Formula & Symmetry & Method & Remark & Magnetic moment [μB/formula unit] \\
\hline
hexagonal Mn6NiBi2 & P-62m, No. 189 & LDA (VWN) & not the ground state & 19.89 \\
MgCu3O4 & Cmmm & LDA & another spin order may be lower & 1.77 \\
monoclinic Sc15Os5C19 & P2/m, No. 10 & r2SCAN+rVV10 & - & 0.00 \\
CsAgSe & P4/nmm & r2SCAN+rVV10 & - & 0.00 \\
rhombohedral Cr3MoO6 & R3, No. 146 & r2SCAN+U & - & 0.00 \\
Fe2Ga & Cmmm & revPBE & - & 0.00 \\
PdAg5Cd & Imm2 & r2SCAN & - & 0.00 \\
rhombohedral CsKCl & R3m, No. 160 & vdW-DF3-opt2 & - & 0.00 \\
cubic Mg6Ni7Be16 & Fm-3m, No. 225 & r2SCAN & - & 0.00 \\
orthorhombic Se6S2 & Fddd, No. 70 & r2SCAN & - & 0.00 \\
rhombohedral HgMnO3 & R-3c, No. 167 & r2SCAN & - & 0.00 \\
monoclinic AlMoO3 & P21/m, No. 11 & r2SCAN+U & - & 0.00 \\
hexagonal Ta7Mn6C8 & P6/m, No. 175 & PBE & another spin order may be lower & 5.86 \\
tetragonal Na2Re2BAs2 & I4/mmm, No. 139 & r2SCAN & - & 0.48 \\
monoclinic Be2PH & Pm, No. 6 & HSE06 & - & 0.00 \\
Sr2TeO5 & C2/c & r2SCAN & - & 0.00 \\